DFT results

crystal	symmetry	theory	remark	result
La3B2N3	P2/m	DFT-r2SCAN	-	net magnetic moment 0.00 μB/formula unit
fluorite-type CoSi$_2$	-	DFT-PBEsol	-	magnetic moment 0.00 μB per formula unit
LiPbInO4	P4322	r2SCAN+rVV10	-	net magnetic moment 0.00 μB/formula unit
zinc-blende ZnS	F-43m	HSE06+D3	-	magnetic moment per formula unit 0.00 μB
FeNiAg$_2$	P4mm, No. 99	PBEsol+SOC	another spin order may be lower	magnetic moment per formula unit 3.36 μB
Cs$_5$RbIn$_2$Bi$_2$As$_2$	Cm, No. 8	r2SCAN+rVV10	-	net moment 0.00 μB/formula unit
FeCdIn$_8$	C222, No. 21	LAK	another spin order may be lower	net moment per formula unit 1.98 μB
MnTiVTe$_4$	Cm, No. 8	N12	not the ground state	total spin moment per formula unit 4.03 μB
Tc2MnCaO6	#11	r2SCAN+U	-	magnetic moment 0.00 μB per formula unit
CuFeVO$_4$	C222$_1$, No. 20	PBE+U	-	total moment μ$_{tot}$ 0.00 μB per formula unit
V$_3$Mn$_2$Fe	P$\bar{3}$m1, No. 164	DFT-PBEsol	-	total spin moment per formula unit 0.00 μB
Hf$_4$Fe$_2$AsP	Pm, No. 6	DFT-r2SCAN	-	magnetic moment 0.03 μB per formula unit
Zn$_4$As$_2$Se	P$\bar{4}$, No. 81	r2SCAN+rVV10	-	net moment per formula unit 0.00 μB
CoPt$_2$Cu	P4/mmm, No. 123	DFT-HSE06	other calculations of this phase find no net moment	magnetic moment 2.73 μB/formula unit
natroxalate (Na$_2$C$_2$O$_4$)	-	DFT-r2SCAN	-	total magnetic moment 0.00 μB/formula unit
LiPd$_2$Sn	Fm$\bar{3}$m, No. 225	DFT-r2SCAN	-	magnetic moment 0.00 μB per formula unit